DFT results

Cs2 Ni1 Sb2 in Cmcm, no. 63 | r2SCAN+rVV10 | ΔHf: -0.47 eV atom⁻¹
silver hexafluorogermanate (Ag2GeF6) in P21/c, no. 14 | r2SCAN + SOC | valence-band spin splitting Δv: 0.00 meV | valence-band linear Rashba/Dresselhaus spin-splitting coefficient: 0.00 eV Å | spin splitting of the conduction band: 0.00 meV | spin-splitting strength α in the conduction band: 0.00 eV Å
Mn17 S18 in R-3m, no. 166 | r2SCAN | theoretical E_gap: 0.00 eV
Al1 Si2 Ti2 in P4/mbm, no. 127 | r2SCAN | electric field gradient Vzz at Ti: 2.88 ×10²¹ V/m² | titanium electric field gradient (EFG) asymmetry parameter: 0.09 | magnitude of the Ti quadrupole coupling constant: 17.2 MHz | highest Ti NQR frequency: 3.69 MHz | electric field gradient Vzz at Al: -0.01 ×10²¹ V/m² | electric field gradient Vzz at Si: -2.51 ×10²¹ V/m²